Simulation summary

Task: estimate the r2SCAN meta-GGA result for the magnesium aluminum gallium oxide Mg3AlGaO6 in R3m, no. 160.
Answer: ε(0) 11

Q: What does r2SCAN meta-GGA give for SnPO4F in Pnma, no. 62?
A: The ε(0) is 6.

Task: estimate the r2SCAN+D3(BJ) result for wolframite-type ScTaO4 in P2/c (-1% uniaxial strain along [100]).
Answer: ε(0) 22

Q: What does DFT (PBEsol) give for Sr2AuBiO6 in C2/m (+1.6% biaxial strain in the (010) plane)?
A: The ε(0) is 17.

Task: estimate the r2SCAN meta-GGA result for the yttrium indium gallium nitride Y2In2GaN5 in R-3m, no. 166 (fixed Sc2In2GaN5 cell).
Answer: ε(0) 26

Q: What does r2SCAN and r2SCAN+rVV10 give for the yttrium bromide YBr3 in R-3, no. 148?
A: The ε(0) is 6.

Task: estimate the r2SCAN and r2SCAN+rVV10 result for the cadmium sulfide CdS in R3m, no. 160.
Answer: ε(0) 9
In the lab, CdS (P63mc) shows a static permittivity of 8.7 (300 K).

Q: What does r2SCAN+U and HSE06 give for Co2VO3(PO4) in Cm?
A: The ε(0) is 12.

Task: estimate the PBE0 result for barite (BaSO4).
Answer: ε(0) 14
In experiments on it, the static permittivity is 7.7 (barite, single crystal, principal axis 3).

Task: estimate the r2SCAN meta-GGA result for the barium tin oxide Ba2Sn3O8 in C2/m, no. 12.
Answer: ε(0) 10

Q: What does r2SCAN+U+rVV10 and HSE06 give for Bi2FeO(SeO3)2Cl3 in P21/m?
A: The ε(0) is 23.

Task: estimate the r2SCAN and r2SCAN+rVV10 result for the strontium phosphide Sr5P4 in Cmce, no. 64.
Answer: ε(0) 17

Task: estimate the r2SCAN+U and HSE06 result for V2O2F3 in P-1, no. 2.
Answer: ε(0) 13

Q: What does r2SCAN and r2SCAN+rVV10 give for defect chalcopyrite CdIn2Se4 in I-4?
A: The ε(0) is 10.

Task: estimate the r2SCAN meta-GGA result for the cesium calcium cadmium sulfide Cs2CaCd2S4 in C2/m, no. 12 (uniaxial [100] strain of -2.4%).
Answer: ε(0) 10

Q: What does r2SCAN meta-GGA give for the zinc titanium niobium oxide ZnTiNb2O8 in P2, no. 3?
A: The ε(0) is 101.